First-principles data

Crystal & Theory & Static refractive index n(0) & Electronic part of the relative permittivity (ε$_{el}$) & n at 589 nm & Long-wavelength birefringence & Δn at 589 nm & V$_d$ \\
\hline
hexagonal Y(OH)$_3$ & r²SCAN shifted to the HSE06 gap & 1.73 & 2.99 & 1.75 & 0.022 & 0.025 & 59 \\